According to DFT-PBE, NdCoGa (space group Pnma, No. 62) (remark: 4f moments left out) has a magnetic moment per formula unit of 0.00 μB.
According to AM05, BaCaRu2O6 (space group Amm2, No. 38) (remark: another spin order may be lower) has a net magnetic moment of 3.47 μB per formula unit.
According to DFT-PBE, MnCl2 (space group C2/m, No. 12) has a net magnetic moment of 0.00 μB/formula unit.
According to DFT-PBEsol, Ni2V2O7 (space group C2/c, No. 15) (remark: not the ground state) has a net magnetic moment of 4.00 μB per formula unit.
According to DFT-r2SCAN, AgHgSbS3 (space group Cmc2_1, No. 36) has a net magnetic moment of 0.00 μB per formula unit.
According to DFT-r2SCAN, Cs2Se (space group Pbca, No. 61) has a total magnetic moment of 0.00 μB per formula unit.
According to DFT-r2SCAN, V3NiRu2 (space group Cmmm, No. 65) has a total spin moment of 0.00 μB/formula unit.
According to DFT-PBEsol, TiMoCo4 (space group F-43m, No. 216) (remark: doubtful; another spin order may be lower) has a magnetic moment per formula unit of 0.59 μB.
According to r2SCAN+rVV10, Ag12HgS6 (space group R-3, No. 148) has a magnetic moment per formula unit of 0.00 μB.
At the r2SCANh level, Bi4Ti3O12 (space group Pc, No. 7) shows a total spin moment of 0.00 μB per formula unit.
According to DFT-r2SCAN, Cs2CuV3F12 (space group C2/m, No. 12) (remark: another spin order may be lower) has a total magnetic moment per formula unit of 2.02 μB.
According to DFT-r2SCAN, ZrTi2Ge (space group P4/mmm, No. 123) (remark: the magnetic order is undecided) has a net magnetic moment of 0.00 μB per formula unit.